DFT results

- Hg$_{4}$MnSeTe$_{4}$ in I$\bar{4}$: PBEsol unit cell volume (20 atoms) 642.2 Å³
- B$_{4}$Mn in P2$_{1}$/c: BLYP unit cell volume 149.2 Å³, number of atoms in the cell 20